Crystal, Space group, Theory, Remark, Result, observed
Ca2Si5N8, Cc, DFT (r2SCAN), -, E above hull 0.0 meV atom⁻¹; cohesive energy 5.80 eV/atom; mass density 3.07 g/cm3, -
lithium bisulfate, P21/c, r²SCAN+rVV10, -, E above hull 0.0 meV atom⁻¹; cohesive energy 4.30 eV/atom; mass density 2.28 g/cm3, density = 2.123 g/cm³ (given as specific gravity)
Cs2Sc2HfS6, C2/m, r²SCAN+rVV10, -, E above hull 0.0 meV atom⁻¹; cohesive energy 5.21 eV/atom; mass density 4.07 g/cm3; formation energy E_f calculated with spin–orbit coupling (SOC) -2.014 eV/atom, -
GdCmV2O8, I-4m2, DFT (r2SCAN), -, E above hull 1 meV atom⁻¹; cohesive energy 6.53 eV/atom; mass density 6.27 g/cm3; total magnetic moment 0.00 μB per formula unit; formation energy E_f calculated with spin–orbit coupling (SOC) -3.204 eV/atom, -
Na2SO4·8H2O, P-1, r²SCAN+rVV10, -, E above hull 0.0 meV atom⁻¹; cohesive energy 3.76 eV/atom; mass density 1.85 g/cm3, -
Rb2KPu3O12, R-3m, DFT (r2SCAN), -, E above hull 37 meV atom⁻¹; cohesive energy 4.94 eV/atom; mass density 5.98 g/cm3; formation energy E_f calculated with spin–orbit coupling (SOC) -2.467 eV/atom, -
C28H22N2Nd2O18, P-1, r²SCAN+rVV10, 4f levels left out, E above hull 172 meV atom⁻¹; mass density 2.27 g/cm3, -
GdNpCl6, C2, r²SCAN+rVV10, -, E above hull 106 meV atom⁻¹; cohesive energy 4.64 eV/atom; mass density 3.99 g/cm3; formation energy E_f calculated with spin–orbit coupling (SOC) -2.476 eV/atom, -
Zn3Mn3O8, C2/m, DFT (r2SCAN), -, E above hull 18 meV atom⁻¹; cohesive energy 4.53 eV/atom; mass density 5.52 g/cm3, -
C6H6Br2Cl2CuN4, P21/c, r²SCAN+rVV10, -, E above hull 289 meV atom⁻¹; cohesive energy 4.34 eV/atom; mass density 2.60 g/cm3, -
Na3LiNp2Te6, C2/m, r²SCAN+rVV10, -, E above hull 46 meV atom⁻¹; cohesive energy 3.64 eV/atom; mass density 5.88 g/cm3; formation energy E_f calculated with spin–orbit coupling (SOC) -1.134 eV/atom, -
WMoSe2S2, P-6m2, r²SCAN+rVV10, -, E above hull 13 meV atom⁻¹; cohesive energy 5.15 eV/atom; mass density 7.19 g/cm3; formation energy E_f calculated with spin–orbit coupling (SOC) -0.808 eV/atom, -